Computed values

PET-OMAD-S+D3(BJ) (machine-learned potential) predicts that C7H5As (Pc) has a unit cell volume (26 atoms) of 301.6 Å³.
DFT (LDA) predicts that GaB3N2P2 (P3m1, trigonal) has a volume of the unit cell of 93.06 Å³ and a number of formula units Z of 1.
hybrid DFT (HSE06) predicts that ZnGa7 (Fm-3m, cubic) has a unit cell volume of 578.2 Å³, a number of atoms in the cell of 32 and a volume per atom of 18.07 Å³.
DFT (r2SCAN) gives WPt5 (P4/mmm, tetragonal) a volume of the conventional unit cell of 91.90 Å³ and a number of atoms in the cell of 6.
BEEF-vdW predicts that Li4RuO4 (I4/m, tetragonal) has a cell volume (Z = 2) of 189.5 Å³.
DFT-PBEsol gives delta3-molybdenum mononitride a unit cell volume (16 atoms) of 157.4 Å³ and a volume per atom of 9.838 Å³.
DFT (r2SCAN) predicts that Ti2Pt3Zn (C2/m) has a unit-cell volume of 358.1 Å³ and a number of formula units Z of 4.
optB88-vdW+U gives TiNbO4 (Cmmm, orthorhombic) a conventional cell volume of 136.5 Å³ and a number of atoms in the cell of 12.